Simulation summary

r²SCAN predicts that Cu2CdGeSeS3 in Cm, #8 has a cell volume per atom of 20.6 Å3/atom.

r²SCAN gives Y2Pt3InGa4 in P-4m2, #115 a cell volume per atom of 19.1 Å3/atom.

r2SCAN+rVV10 predicts that BaPb3Te4 in Cmmm, #65 has a cell volume per atom of 36.5 Å3/atom.

r2SCAN+rVV10 gives C14H11N5 in P-1, #2 a cell volume per atom of 9.4 Å3/atom.